Calculated properties

[r2SCAN+rVV10, for one domain at 0 K] Cd₃SeS₂ (Fdd2): magnitude of the longitudinal piezoelectric coefficient d_33 along c = 0.0 pC/N